Simulation summary

ZrTiTa3Si4 [P21] was studied in MACE-MPA-0 (machine-learned potential), where its unit-cell volume equals 294.4 Å³ and its number of atoms in the cell equals 18.
KAuS [Cmcm] was studied in r2SCAN+rVV10, where its unit-cell volume equals 315.5 Å³ and its number of formula units Z equals 4.
Within r2SCAN meta-GGA, gallium(III) oxide [R-3, no. 148] is found to have a unit-cell volume (hexagonal axes) of 302.7 Å³ and a number of atoms in the cell of 30.
YInO2 [Cccm, no. 66] was studied in r2SCAN meta-GGA, where its unit-cell volume equals 236.8 Å³ and its number of formula units Z equals 4.
CuMoO4 [Cmcm] was studied in r2SCAN meta-GGA, where its unit-cell volume equals 306.2 Å³ and its number of atoms in the cell equals 24.
NbTaSb2O10 [Amm2, no. 38] was studied in WC, where its unit-cell volume equals 471.9 Å³ and its number of atoms in the cell equals 28.
CoTiGe2 [P4/nmm, no. 129] was studied in r2SCAN meta-GGA, where its unit-cell volume (Z = 2) equals 114.5 Å³ and its volume per atom equals 14.31 Å³.
In2BiScO6 [P-6m2, no. 187] was studied in HSE06 hybrid DFT, where its unit-cell volume (20 atoms) equals 280.6 Å³.
Sn3PtPd2 [P63/mmc, no. 194] was studied in r2SCAN meta-GGA, where its unit-cell volume equals 242.3 Å³ and its number of formula units Z equals 2.
Within r2SCAN0, ScPS [P4/nmm, no. 129] is found to have a unit-cell volume (6 atoms) of 99.17 Å³.
Within GGA-PBEsol, SnGe11Si2 [R3m, no. 160] is found to have a unit-cell volume (hexagonal axes) of 972.1 Å³, a number of atoms in the cell of 42 and a volume per atom of 23.14 Å³.
Within r2SCAN meta-GGA, Zr9Bi2N6 [P-31m, no. 162] is found to have a unit-cell volume of 278.1 Å³, a number of atoms in the cell of 17 and a volume per atom of 16.36 Å³.
manganese fluorosilicate [P4/mmm, no. 123] was studied in rev-vdW-DF2, where its unit-cell volume equals 116.8 Å³ and its number of formula units Z equals 1.
Ba2Sc2O5 [Pbam] was studied in r2SCAN meta-GGA, where its unit-cell volume (18 atoms) equals 281.5 Å³.
Cs2GeTe2S [C2/m, no. 12] was studied in r2SCAN+rVV10, where its unit-cell volume (24 atoms) equals 958.1 Å³ and its volume per atom equals 39.92 Å³.
AlSn2I3Cl4 [P-3] was studied in HSE06+D3, where its unit-cell volume (Z = 2) equals 696.2 Å³ and its volume per atom equals 34.81 Å³.
Within PET-OMat-S (machine-learned potential), SnCu3Ag3Sb [Pmm2, no. 25] is found to have a unit-cell volume (8 atoms) of 138.8 Å³.
AuAgCs2Cl2F4 [Fmmm, no. 69] was studied in HSE06 hybrid DFT, where its unit-cell volume (40 atoms) equals 980.8 Å³.
Within PBE+D3, AlInSb2 [F-43m] is found to have a unit-cell volume of 2101 Å³ and a number of formula units Z of 16.
AlNb2 [I4/mmm, no. 139] was studied in r2SCAN meta-GGA, where its unit-cell volume equals 104.5 Å³ and its number of formula units Z equals 2.
Within r2SCAN meta-GGA, AuPdO2 [C2/m, no. 12] is found to have a unit-cell volume of 222.4 Å³ and a number of atoms in the cell of 16.
Within GGA-PBE, NbTa3Se10 [P4mm, no. 99] is found to have a unit-cell volume of 560.6 Å³, a number of atoms in the cell of 14 and a volume per atom of 40.04 Å³.
Within HSE06 hybrid DFT, TiMn8Ca8Si7O32 [Cm, no. 8] is found to have a unit-cell volume of 1448 Å³ and a number of formula units Z of 2.
Within MACE-MPA-0 (machine-learned potential), SnIn7Au4 [P-43m, no. 215] is found to have a unit-cell volume of 301.3 Å³ and a number of atoms in the cell of 12.